Calculated properties

tetragonal Ca<sub>3</sub>ZrPd<sub>4</sub> [P4/mmm, no. 123] was studied in r²SCAN, where its distance to the convex hull equals 12 meV per atom, its atomization energy per atom equals 4.22 eV atom⁻¹, its DOS at E<sub>F</sub> equals 0.44 per eV per atom, its γ<sub>band</sub> equals 8.32 mJ/(mol K²) and its theoretical density equals 6.30 g/cm^3.
Within r²SCAN, tetragonal Mg<sub>2</sub>AgGa [P4/mmm, no. 123] is found to have a distance to the convex hull of 30 meV per atom, an atomization energy per atom of 2.44 eV atom⁻¹, a DOS at E<sub>F</sub> of 0.30 per eV per atom, a γ<sub>band</sub> of 2.80 mJ/(mol K²) and a theoretical density of 5.14 g/cm^3.
rhombohedral ZrRh<sub>4</sub>Al<sub>3</sub> [R-3m, no. 166] was studied in r²SCAN, where its distance to the convex hull equals 38 meV per atom, its atomization energy per atom equals 5.85 eV atom⁻¹, its DOS at E<sub>F</sub> equals 0.44 per eV per atom, its γ<sub>band</sub> equals 8.32 mJ/(mol K²) and its theoretical density equals 8.40 g/cm^3.
Within r²SCAN, trigonal Cu<sub>10</sub>ZnAl<sub>6</sub> [P-31m, no. 162] is found to have a distance to the convex hull of 73 meV per atom, an atomization energy per atom of 3.79 eV atom⁻¹, a DOS at E<sub>F</sub> of 0.19 per eV per atom, a γ<sub>band</sub> of 7.5 mJ/(mol K²) and a theoretical density of 6.50 g/cm^3.
Within r²SCAN, tetragonal Ca<sub>10</sub>Sn<sub>6</sub>F [I-42m, no. 121] is found to have a distance to the convex hull of 5 meV per atom, an atomization energy per atom of 3.50 eV atom⁻¹, a DOS at E<sub>F</sub> of 0.67 per eV per atom, a γ<sub>band</sub> of 26.9 mJ/(mol K²), a theoretical density of 3.74 g/cm^3 and a formation energy with SOC of -1.075 eV atom⁻¹.
Within r²SCAN, PtCu3Au2 [Cmmm] is found to have a distance to the convex hull of 0.0 meV per atom, an atomization energy per atom of 4.15 eV atom⁻¹, a DOS at E<sub>F</sub> of 0.28 per eV per atom, a γ<sub>band</sub> of 3.96 mJ/(mol K²), a theoretical density of 15.28 g/cm^3 and a formation energy with SOC of -0.117 eV atom⁻¹.
Within r²SCAN, cubic Cu<sub>13</sub>MnSn<sub>3</sub>S<sub>16</sub> [P-43n, no. 218] is found to have a distance to the convex hull of 0.0 meV per atom, an atomization energy per atom of 3.80 eV atom⁻¹, a DOS at E<sub>F</sub> of 0.39 per eV per atom, a γ<sub>band</sub> of 30.0 mJ/(mol K²), a theoretical density of 4.75 g/cm^3 and a formation energy with SOC of -0.441 eV atom⁻¹.
monoclinic Ca<sub>2</sub>AgAl<sub>6</sub> [C2/m, no. 12] was studied in r²SCAN, where its distance to the convex hull equals 60 meV per atom, its atomization energy per atom equals 3.42 eV atom⁻¹, its DOS at E<sub>F</sub> equals 0.33 per eV per atom, its γ<sub>band</sub> equals 7.11 mJ/(mol K²) and its theoretical density equals 3.19 g/cm^3.
Within r²SCAN, rhombohedral SrRu<sub>2</sub>O<sub>8</sub> [R-3, no. 148] is found to have a distance to the convex hull of 84 meV per atom, an atomization energy per atom of 4.66 eV atom⁻¹, a DOS at E<sub>F</sub> of 0.57 per eV per atom, a γ<sub>band</sub> of 14.7 mJ/(mol K²) and a theoretical density of 3.97 g/cm^3.
Within r²SCAN, tetragonal Ta<sub>2</sub>Nb<sub>2</sub>Pd [I4/mmm, no. 139] is found to have a distance to the convex hull of 70 meV per atom, an atomization energy per atom of 6.68 eV atom⁻¹, a DOS at E<sub>F</sub> of 0.79 per eV per atom, a γ<sub>band</sub> of 9.30 mJ/(mol K²), a theoretical density of 12.51 g/cm^3 and a formation energy with SOC of -0.105 eV atom⁻¹.
monoclinic HfTi<sub>2</sub>Ni<sub>3</sub>PdAs<sub>4</sub> [Pm, no. 6] was studied in r²SCAN, where its distance to the convex hull equals 37 meV per atom, its atomization energy per atom equals 4.86 eV atom⁻¹, its DOS at E<sub>F</sub> equals 0.15 per eV per atom, its γ<sub>band</sub> equals 3.8 mJ/(mol K²), its theoretical density equals 8.35 g/cm^3 and its formation energy with SOC equals -0.748 eV atom⁻¹.
Within r²SCAN, orthorhombic Zr<sub>2</sub>Zn<sub>3</sub>In<sub>3</sub> [Pmmm, no. 47] is found to have a distance to the convex hull of 0.0 meV per atom, an atomization energy per atom of 3.24 eV atom⁻¹, a DOS at E<sub>F</sub> of 0.27 per eV per atom, a γ<sub>band</sub> of 5.04 mJ/(mol K²) and a theoretical density of 7.89 g/cm^3.
Sr2LaPt9 [R-3m] was studied in r²SCAN, where its distance to the convex hull equals 12 meV per atom, its atomization energy per atom equals 5.76 eV atom⁻¹, its DOS at E<sub>F</sub> equals 0.61 per eV per atom, its γ<sub>band</sub> equals 17.2 mJ/(mol K²), its theoretical density equals 14.88 g/cm^3 and its formation energy with SOC equals -0.844 eV atom⁻¹.
Within r²SCAN, Sc2InN [Cmcm] is found to have a distance to the convex hull of 80 meV per atom, an atomization energy per atom of 5.10 eV atom⁻¹, a DOS at E<sub>F</sub> of 0.34 per eV per atom, a γ<sub>band</sub> of 3.20 mJ/(mol K²) and a theoretical density of 5.39 g/cm^3.
Within r²SCAN, LaIrP2 [R-3m] is found to have a distance to the convex hull of 78 meV per atom, an atomization energy per atom of 5.67 eV atom⁻¹, a DOS at E<sub>F</sub> of 0.007 per eV per atom, a γ<sub>band</sub> of 0.064 mJ/(mol K²), a theoretical density of 8.72 g/cm^3 and a formation energy with SOC of -1.210 eV atom⁻¹.
triclinic Hf<sub>2</sub>Te<sub>3</sub> [P-1, no. 2] was studied in r²SCAN+rVV10, where its distance to the convex hull equals 17 meV per atom, its atomization energy per atom equals 5.08 eV atom⁻¹, its DOS at E<sub>F</sub> equals 0.47 per eV per atom, its γ<sub>band</sub> equals 5.50 mJ/(mol K²), its theoretical density equals 8.93 g/cm^3 and its formation energy with SOC equals -0.894 eV atom⁻¹.
Pd5Te [C2/m] was studied in r²SCAN, where its distance to the convex hull equals 0.0 meV per atom, its atomization energy per atom equals 4.00 eV atom⁻¹, its DOS at E<sub>F</sub> equals 0.52 per eV per atom, its γ<sub>band</sub> equals 7.38 mJ/(mol K²), its theoretical density equals 11.25 g/cm^3 and its formation energy with SOC equals -0.199 eV atom⁻¹.
Within r²SCAN+U+rVV10, Cs2LiMnBr6 [P-3m1] is found to have a distance to the convex hull of 8 meV per atom, a DOS at E<sub>F</sub> of 0.26 per eV per atom, a γ<sub>band</sub> of 6.0 mJ/(mol K²) and a theoretical density of 4.38 g/cm^3.
hexagonal MgRhB [P6<sub>2</sub>22, no. 180] was studied in r²SCAN, where its distance to the convex hull equals 0.0 meV per atom, its atomization energy per atom equals 4.95 eV atom⁻¹, its DOS at E<sub>F</sub> equals 0.21 per eV per atom, its γ<sub>band</sub> equals 1.50 mJ/(mol K²) and its theoretical density equals 6.16 g/cm^3.
Within r²SCAN, orthorhombic Zr<sub>2</sub>Ti<sub>2</sub>In<sub>3</sub> [Cmmm, no. 65] is found to have a distance to the convex hull of 52 meV per atom, an atomization energy per atom of 4.29 eV atom⁻¹, a DOS at E<sub>F</sub> of 0.50 per eV per atom, a γ<sub>band</sub> of 8.33 mJ/(mol K²) and a theoretical density of 7.15 g/cm^3.
Within r²SCAN, ErCu2Si2 [I4/mmm] is found to have a distance to the convex hull of 0.0 meV per atom, a DOS at E<sub>F</sub> of 0.22 per eV per atom, a γ<sub>band</sub> of 2.55 mJ/(mol K²) and a theoretical density of 7.62 g/cm^3.
Within r²SCAN, orthorhombic Y<sub>6</sub>Ru<sub>5</sub>Zn [Immm, no. 71] is found to have a distance to the convex hull of 5 meV per atom, an atomization energy per atom of 5.15 eV atom⁻¹, a DOS at E<sub>F</sub> of 0.49 per eV per atom, a γ<sub>band</sub> of 13.8 mJ/(mol K²) and a theoretical density of 7.66 g/cm^3.
K3Pu3SbS8 [R-3m] was studied in r²SCAN+rVV10, where its distance to the convex hull equals 16 meV per atom, its atomization energy per atom equals 4.39 eV atom⁻¹, its DOS at E<sub>F</sub> equals 0.63 per eV per atom, its γ<sub>band</sub> equals 22.1 mJ/(mol K²), its theoretical density equals 4.89 g/cm^3 and its formation energy with SOC equals -1.630 eV atom⁻¹.
orthorhombic Sc<sub>3</sub>Cu<sub>4</sub>Sn<sub>4</sub> [Immm, no. 71] was studied in r²SCAN, where its distance to the convex hull equals 68 meV per atom, its atomization energy per atom equals 4.13 eV atom⁻¹, its DOS at E<sub>F</sub> equals 0.21 per eV per atom, its γ<sub>band</sub> equals 5.4 mJ/(mol K²), its theoretical density equals 6.92 g/cm^3 and its formation energy with SOC equals -0.429 eV atom⁻¹.
Within r²SCAN, CaAg [Cmcm] is found to have a distance to the convex hull of 0.0 meV per atom, an atomization energy per atom of 2.78 eV atom⁻¹, a DOS at E<sub>F</sub> of 0.62 per eV per atom, a γ<sub>band</sub> of 2.94 mJ/(mol K²) and a theoretical density of 4.58 g/cm^3.
orthorhombic Ba<sub>3</sub>AgIn<sub>2</sub> [Cmmm, no. 65] was studied in r²SCAN, where its distance to the convex hull equals 37 meV per atom, its atomization energy per atom equals 2.73 eV atom⁻¹, its DOS at E<sub>F</sub> equals 0.49 per eV per atom, its γ<sub>band</sub> equals 6.96 mJ/(mol K²) and its theoretical density equals 5.65 g/cm^3.
Ca2NiPdSn4 [Amm2] was studied in r²SCAN, where its distance to the convex hull equals 10 meV per atom, its atomization energy per atom equals 3.82 eV atom⁻¹, its DOS at E<sub>F</sub> equals 0.33 per eV per atom, its γ<sub>band</sub> equals 6.24 mJ/(mol K²), its theoretical density equals 6.65 g/cm^3 and its formation energy with SOC equals -0.573 eV atom⁻¹.
Within r²SCAN, orthorhombic LaRhGa [Pnma, no. 62] is found to have a distance to the convex hull of 0.0 meV per atom, an atomization energy per atom of 4.95 eV atom⁻¹, a DOS at E<sub>F</sub> of 0.51 per eV per atom, a γ<sub>band</sub> of 3.63 mJ/(mol K²) and a theoretical density of 8.28 g/cm^3.
Within r²SCAN, orthorhombic HfZr<sub>12</sub>Bi<sub>3</sub> [Pmmm, no. 47] is found to have a distance to the convex hull of 41 meV per atom, an atomization energy per atom of 5.30 eV atom⁻¹, a DOS at E<sub>F</sub> of 1.21 per eV per atom, a γ<sub>band</sub> of 45.8 mJ/(mol K²), a theoretical density of 8.54 g/cm^3 and a formation energy with SOC of -0.185 eV atom⁻¹.
Lu3Os [Pnma] was studied in r²SCAN, where its distance to the convex hull equals 0.0 meV per atom, its atomization energy per atom equals 5.59 eV atom⁻¹, its DOS at E<sub>F</sub> equals 0.62 per eV per atom, its γ<sub>band</sub> equals 5.80 mJ/(mol K²), its theoretical density equals 12.2 g/cm^3 and its formation energy with SOC equals -0.310 eV atom⁻¹.
rhombohedral Zr<sub>3</sub>Fe<sub>8</sub>Sn [R3m, no. 160] was studied in r²SCAN, where its distance to the convex hull equals 36 meV per atom, its atomization energy per atom equals 4.99 eV atom⁻¹, its DOS at E<sub>F</sub> equals 0.37 per eV per atom, its γ<sub>band</sub> equals 10.3 mJ/(mol K²), its theoretical density equals 7.84 g/cm^3 and its formation energy with SOC equals -0.183 eV atom⁻¹.
tetragonal Ti<sub>2</sub>V<sub>2</sub>Ni [I4/mmm, no. 139] was studied in r²SCAN, where its distance to the convex hull equals 0.0 meV per atom, its atomization energy per atom equals 4.85 eV atom⁻¹, its DOS at E<sub>F</sub> equals 1.06 per eV per atom, its γ<sub>band</sub> equals 12.50 mJ/(mol K²) and its theoretical density equals 6.07 g/cm^3.